[r²SCAN+rVV10] BaSrIrGa in R3m: computed E_gap = 0.00 eV
[HSE06] K2ScHBr6 in P-1: computed E_gap = 4.49 eV
[HSE06] BaReN3 in C2/c: computed E_gap = 2.78 eV
[r2SCAN] TiV7 in R-3m: computed E_gap = 0.00 eV